{"compound": "Ge2Mn2O7", "space_group": "C2/m", "method": "r2SCAN+U", "total magnetic moment per atom [Bohr magnetons per atom]": 0.00}
{"compound": "At3InTl2", "space_group": "Immm", "method": "r2SCAN+rVV10 shifted to the HSE06 gap", "theoretical energy difference ΔE (absorption onset minus band gap) [eV]": 0.10, "direct absorption onset at α = 10 μm⁻¹ [eV]": 2.46, "α_dir(589 nm) [per μm]": 3.9, "limiting efficiency of a 0.5-micrometre-thick solar cell based on the direct absorption spectrum [%]": 27.2}
{"compound": "Cu2Li2NpSe4", "space_group": "C2/m", "method": "r2SCAN meta-GGA", "E_form [eV/atom]": -1.09}
{"compound": "Ca2HoO6Ta", "space_group": "P21/c", "system": "evaluated at temperature T = 300 K", "method": "r2SCAN meta-GGA", "κph [W m⁻¹ K⁻¹]": 3.1, "lattice thermal conductivity κl in the absence of isotopic disorder [W m⁻¹ K⁻¹]": 3.1, "lattice thermal conductivity including grain-boundary scattering (100 nm grains) [W m⁻¹ K⁻¹]": 2.4, "phononic thermal diffusivity [mm²/s]": 1.2, "volumetric heat capacity at constant volume [MJ/(m³ K)]": 2.56, "heat-capacity-weighted anharmonic phonon linewidth as a percentage of frequency": 3.2}
{"compound": "N4Si2SrZn", "space_group": "I-4", "method": "r2SCAN meta-GGA", "volume [Å³ per atom]": 11.8}
{"compound": "monoclinic O2Zr", "system": "Hf–Ga complex (Hf_Zr–Ga_Zr)", "method": "r2SCAN meta-GGA", "remark": "the host may rearrange around Ga_Zr–Hf_Zr(+1); the host may rearrange around Ga_Zr–Hf_Zr(+2)", "(+2/+1) level relative to the valence band maximum [eV]": -0.30}
{"compound": "P4S6", "space_group": "P21/m", "method": "r2SCAN+rVV10", "theoretical energy band gap [eV]": 2.24}
{"compound": "a-Si0.63Al0.37O0.66N0.77", "method": "r2SCAN with HSE06's shift", "remark": "a learned potential made the glass", "theoretical optical band gap (Tauc) [eV]": 5.088, "optical constant n at 633 nm": 1.844}
{"compound": "CrS3Si", "space_group": "R-3", "method": "r2SCAN+rVV10", "average Bader volume of Cr [Å³]": 9.9, "average Bader volume of Si [Å³]": 6.7, "average Bader volume of S [Å³]": 25.5}
{"compound": "BaCuP", "space_group": "P63/mmc", "method": "HSE06 hybrid DFT", "remark": "doubtful", "theoretical energy band gap [eV]": 0.39}
{"compound": "Au5Sc(10-10) surface", "space_group": "P-62m", "system": "film 17.3 angstroms in thickness", "method": "HSE06 hybrid DFT", "remark": "doubtful: it includes the strain energy of another functional's geometry", "surface energy σ [J/m2]": 1.02}
{"compound": "C10H12N2O4Zn", "space_group": "P2/c", "method": "r2SCAN+rVV10", "n(N 2p) per atom summed over filled states": 4.1, "normalized first moment of the occupied N 2p projected density of states about the VBM [eV]": -4.73, "n(H 1s) per atom summed over filled states": 0.6, "normalized first moment of the occupied H 1s projected density of states about the VBM [eV]": -5.22, "n(Zn 3d) per atom summed over filled states": 9.9, "normalized first moment of the occupied Zn 3d projected density of states about the VBM [eV]": -4.06}
{"compound": "tetragonal ZnGeP2 (100) on top of tetragonal ZnSiAs2 (100), fit 3", "method": "r2SCAN+rVV10", "remark": "not checked against measurements", "hole barrier from ZnGeP2 into ZnSiAs2 [eV]": -0.21, "electron barrier from ZnSiAs2 into ZnGeP2 [eV]": -0.14}
{"compound": "ordered CuI0.25Br0.5Cl0.25", "space_group": "I-42m", "method": "r2SCAN meta-GGA", "energy above hull (E_hull) [meV atom⁻¹]": 50, "atomisation energy per atom [eV/atom]": 2.94, "density [g/cm3]": 5.24, "ΔHf (incl. SOC) [eV/atom]": -0.338}
{"compound": "β-N4Si3", "system": "vacancy–Si complex (V_N–Si_N)", "method": "PBE0", "(+3/+2) level relative to the valence band maximum [eV]": 0.47, "(+2/+1) level relative to the valence band maximum [eV]": 2.11, "(+1/0) level relative to the valence band maximum [eV]": 2.22, "(0/-2) level relative to the valence band maximum [eV]": 4.02, "(-2/-3) level relative to the valence band maximum [eV]": 5.84}
{"compound": "ordered AsGaS1.5Te1.5", "space_group": "R3m", "method": "rev-vdW-DF2", "volume [Å³ per atom]": 23.4}